Calculated properties

Ba₂Mo₂N₅ [C2/m]
functional: r2SCAN meta-GGA
energy above the convex hull: 0.0 meV atom⁻¹
cohesive energy E_c: 5.23 eV per atom
density of states at the Fermi level: 0.11 per eV per atom
band value of the electronic specific heat coefficient: 2.43 mJ/(mol K²)
calculated density: 5.90 g/cc